crystal; space group; theory; result
potassium platinum oxide K2PtO2; Cmc2_1, no. 36; r2SCAN meta-GGA; "number of 3p electrons per potassium atom in filled states 5.9; band center ε_3p − E_VBM of occupied K states -14.31 eV; number of 5d electrons per platinum atom in filled states 8.4; band center ε_5d − E_VBM of occupied Pt states -2.66 eV; number of 2p electrons per oxygen atom in filled states 5.1; band center ε_2p − E_VBM of occupied O states -3.72 eV"
Rb2Pu3AsO12; P-1; r²SCAN+U; "number of 4p electrons per rubidium atom in filled states 6.0; band center ε_4p − E_VBM of occupied Rb states -10.28 eV; number of 6d electrons per plutonium atom in filled states 1.6; band center ε_6d − E_VBM of occupied Pu states -3.99 eV; number of 5f electrons per plutonium atom in filled states 4.7; band center ε_5f − E_VBM of occupied Pu states -2.17 eV"